DFT results

α-Al2O3 (R-3c), Cl on O's site next to Y on Al's site | r2SCAN meta-GGA (remark: the host may rearrange around Cl_O–Y_Al(-1); the host may rearrange around Cl_O(-1)) | binding energy for (Cl_{O}–Y_{Al})⁻¹ formed from Cl_{O}⁻¹ + Y_{Al}⁰ (isolated defects minus complex): 0.31 eV
monoclinic hafnium dioxide, tungsten incorporated on the hafnium sublattice next to a native oxygen interstitial (W_{Hf}–O_{i}) | HSE06 hybrid DFT (remark: the host may rearrange around W_Hf–O_i(-4)) | binding energy for (W_{Hf}–O_{i})⁻⁴ formed from W_{Hf}⁻¹ + O_{i}⁻² + e⁻ (isolated defects minus complex): 0.06 eV